DFT results

At the r2SCAN level, Pt₂TiGa in I4/mmm, no. 139 shows a volume of the unit cell (8 atoms) of 119.8 Å³ and a volume per atom of 14.98 Å³. At the r2SCAN level, NiPd₂ in Immm, no. 71 shows a unit cell volume of 82.08 Å³ and a number of formula units Z of 2. At the PBEsol level, Li3NbO4 in I4/mmm shows a volume of the unit cell of 141.6 Å³ and a number of atoms in the cell of 16. At the PET-OMAD-S (machine-learned potential) level, SrLaCu₂Ga₁₂ in I4/mmm, no. 139 shows a conventional cell volume of 589.5 Å³, a number of atoms in the cell of 32 and a volume per atom of 18.42 Å³. At the PET-OMat-S (machine-learned potential) level, Hg₂CuSn in Fm-3m, no. 225 shows a unit-cell volume of 358.2 Å³ and a number of formula units Z of 4. At the PBEsol level, Al₄PN₃ in P-43m, no. 215 shows a unit-cell volume of 101.5 Å³ and a number of formula units Z of 1. According to PET-OMAD-S (machine-learned potential), PbBi₂Te₄ in I-4m2, no. 119 has a volume of the conventional unit cell (14 atoms) of 491.1 Å³ and a volume per atom of 35.08 Å³. At the r²SCAN+U level, SrV₂F₆ in P-31m, no. 162 shows a volume of the unit cell (Z = 1) of 133.4 Å³.